| compound | symmetry | theory | result |
|---|---|---|---|
| TiIr | Pm-3m, #221 | r2SCAN | saturation magnetic polarisation J_s 0.28 T; spin polarisation at the Fermi level 59 % |
| Cd₂RuCl₆ | C2/m, #12 | r²SCAN+rVV10 | volumetric mass density 4.32 g/cm³; energy relative to competing phases 29 meV/atom; cohesive energy per atom 3.06 eV per atom |